formula, space group, method, remark, hole effective mass (harmonic mean over directions) [m₀]
monoclinic CsLiMgS2 (cesium lithium magnesium sulfide), C2/m, r²SCAN, doubtful, 1.470